DFT-r2SCAN run on Zr2AgAl2 in P4/mbm finished: volume = 19.1 A^3/atom
PET-OMAD-S+D3(BJ) (machine-learned potential) run on InGa4PAs4 in R3m, -0.75% biaxial strain in the (0001) plane finished: E_strained − E_unstrained = 1.256 meV/atom, average of the two in-plane principal stresses (tension taken as positive) = -1.165 GPa
DFT-r2SCAN run on Y3Si3O10F in P2_1/c finished: hull distance = 0.0 meV/atom, energy of cohesion = 6.83 eV per atom, mass density = 4.18 g/cm³
r2SCAN+rVV10 run on BaSeF in C2/m finished: me* at 21° from [101] = 1.3 mₑ, me* at 11° from [10−1] = 2.7 mₑ, electron mass parallel to the b-axis = 4.5 mₑ
r2SCAN+rVV10 with HSE06 band edges run on CsSmSiS4 in P2_12_12_1, substitutional phosphorus impurity at the silicon site (P(Si)), at the chemical potential limit most favorable to the defect finished: defect formation energy ΔHD,q (q = +1, EF = EV) = -1.66 eV, defect formation energy ΔHD,q (q = 0, EF = EV) = 1.29 eV, defect formation energy ΔHD,q (q = -1, EF = EV) = 3.83 eV
DFT-HSE06 run on Ag4MgF7 in C2/m finished: theoretical VBM–CBM gap = 0.00 eV
DFT-HSE06 run on Hg3CdS4 in I-42m, (001) surface, ending in half a plane of Hg over 2 S, from the bulk band edges finished: surface EA = 5.18 eV
DFT-r2SCAN run on CsSrNp2O7 in P4/mmm finished: theoretical VBM–CBM gap = 0.38 eV
DFT-r2SCAN run on FeNi14Sb in P4/mmm finished: orbital-resolved DOS at EF for Fe 3d (eV⁻¹ per Fe atom) = 0.45, orbital-resolved DOS at EF for Ni 3d (eV⁻¹ per Ni atom) = 1.23, orbital-resolved DOS at EF for Sb 5s (eV⁻¹ per Sb atom) = 0.065, orbital-resolved DOS at EF for Sb 5p (eV⁻¹ per Sb atom) = 0.22
r2SCAN+U run on K2ScCrO4 in P2/m finished: splitting between the top valence band and the next same-spin band = 0.31 eV
DFT-HSE06 run on Ta2Cr in I4/mmm, Sb substituting for Cr, 1 in 9 finished: D(E) averaged from about 0.4 eV below to about 0.4 eV above EF = 0.522 states/eV per atom
AM05 run on Ni3Au in I4/mmm finished: D(E) averaged from about 0.4 eV below to about 0.4 eV above EF = 1.503 states/eV per atom, spin polarization near the Fermi level = -62.87 %, maximum site-projected spin moment = 0.573 Bohr magnetons
DFT-r2SCAN run on Ca2IrGe2 in C2/m finished: mean Ca Bader volume = 14.2 Å3, mean Ir Bader volume = 26.6 Å3, mean Ge Bader volume = 26.0 Å3
HSE06 + SOC run on ZnHfO3 in R-3c, valence-band holes finished: (S²σ/τ)_max at T = 300 K = 16 ×10¹⁰ W/(m K² s), (S²σ/τ)_max at T = 600 K = 43 ×10¹⁰ W/(m K² s), (S²σ/τ)_max at T = 900 K = 67 ×10¹⁰ W/(m K² s)
r2SCAN with HSE06 band edges run on InGaP2 (001)–Sc3RuC4 interface (remark: this method failed its lab check) finished: n-type barrier height = 0.60 eV, p-type barrier height = 1.14 eV
DFT-r2SCAN run on YMn3Si2 in C2/m finished: volume = 16.2 A^3/atom